HgZn4Se2STe2 (space group R3m) by PBEsol (remark: doubtful: the k-mesh, or the interpolation on it, may be too coarse) → conventional cell volume (hexagonal axes) 760.3 Å³, number of formula units Z 3, volume per atom 25.34 Å³
PdPt$_{3}$W$_{2}$ (space group Pmm2, no. 25) by PBEsol → conventional cell volume 89.26 Å³, number of atoms in the cell 6
Pd11Ag24Te (space group Cm) by r2SCAN → conventional cell volume (Z = 2) 1201 Å³, volume per atom 16.68 Å³
cubic BiRb$_{3}$ by SCAN → conventional cell volume (Z = 4) 721.7 Å³
SnGaYSi (space group P4/mmm, no. 123) by SevenNet-l3i5 (machine-learned potential) → conventional cell volume 172.9 Å³, number of atoms in the cell 8
FeHf$_{5}$Sb$_{2}$ (space group I4/mcm, no. 140) by r2SCAN → conventional cell volume 656.0 Å³, number of formula units Z 4
Hf2ZrSnN (space group Cmcm) by r2SCAN → conventional cell volume 355.4 Å³, number of formula units Z 4, volume per atom 17.77 Å³
Hg2ZnGeTe4 (space group I-42m) by r²SCAN+rVV10 → conventional cell volume 539.7 Å³, number of atoms in the cell 16
Mg$_{3}$BeTe$_{4}$ (space group Cm, no. 8) by r2SCAN → conventional cell volume (16 atoms) 492.2 Å³, volume per atom 30.76 Å³
WS$_{3}$ (tungsten trisulphide) (space group P4/nmm, no. 129) by PET-OMAD-S (machine-learned potential) (remark: doubtful: it relaxed to a cell whose proportions differ from the given one's by over 8%) → conventional cell volume 228.3 Å³, number of atoms in the cell 8
AlIn$_{3}$P$_{4}$ (space group Cm, no. 8) by r²SCAN+D3(BJ) → conventional cell volume 383.6 Å³, number of atoms in the cell 16
LiZn$_{4}$PBi$_{2}$ (space group P4/mmm, no. 123) by MACE-MPA-0 (machine-learned potential) → conventional cell volume (Z = 1) 222.4 Å³
Ca$_{4}$MgO$_{5}$ (space group I4/m, no. 87) by SevenNet-l3i5 (machine-learned potential) → conventional cell volume (Z = 2) 266.5 Å³
In$_{2}$ScP$_{2}$As (space group P-6m2, no. 187) by LDA → conventional cell volume 158.9 Å³, number of atoms in the cell 6
Rh$_{2}$GeSb (space group Pmc2$_{1}$, no. 26) by PET-OMAD-S (machine-learned potential) → conventional cell volume 133.6 Å³, number of atoms in the cell 8
NaK$_{2}$I$_{2}$Br (space group Immm, no. 71) by r2SCAN → conventional cell volume (12 atoms) 463.1 Å³